HgCd2S2Se (I-4m2) was studied in HSE06 hybrid DFT, where its calculated maximum bandgap in the neighbourhood of the Fermi energy equals 1.282 eV and its calculated energy separation between the highest filled and lowest empty states equals 1.282 eV.
Neutral antisite rubidium on the potassium sublattice in K2RbH2F (I4/mmm) (30-site supercell) was studied in DFT-LDA, where its calculated maximum bandgap in the neighbourhood of the Fermi energy equals 3.358 eV and its calculated energy separation between the highest filled and lowest empty states equals 3.358 eV.
Within HSE12s, an As(O) center (3-fold site) in AlIn2ScO6 (C2/m) (on 1 of 24 sublattice sites) is found to have a calculated maximum bandgap in the neighbourhood of the Fermi energy of 1.548 eV, a calculated energy separation between the highest filled and lowest empty states of 1.548 eV, a net spin magnetization integrated over the cell of 1 μ_B and a maximum local spin moment of 0.363 μ_B.
Within B3PW91, Hg2AgBS4 (Pmn2_1) is found to have a calculated maximum bandgap in the neighbourhood of the Fermi energy of 1.966 eV and a calculated energy separation between the highest filled and lowest empty states of 1.966 eV.
A sheet of MgSnAt4 was studied in HISS, where its calculated maximum bandgap in the neighbourhood of the Fermi energy equals 2.532 eV and its calculated energy separation between the highest filled and lowest empty states equals 2.532 eV.
Al4InP5 (Cm) was studied in HSE06 hybrid DFT, where its calculated maximum bandgap in the neighbourhood of the Fermi energy equals 2.223 eV and its calculated energy separation between the highest filled and lowest empty states equals 2.223 eV.
Within DD-PBE0, β-Ga2Se3 (Cc) is found to have a calculated maximum bandgap in the neighbourhood of the Fermi energy of 2.018 eV and a calculated energy separation between the highest filled and lowest empty states of 2.018 eV. As measured, it has a band gap of 1.96 eV (β, 300 K, indirect, electroabsorption).
Within HSE06 hybrid DFT, a Ga(Cd) center (site 2 of 5) in ZnCd7S8 (Amm2) (on 1 of 14 sublattice sites) is found to have a calculated maximum bandgap in the neighbourhood of the Fermi energy of 1.989 eV and a calculated energy separation between the highest filled and lowest empty states of 0.000 eV.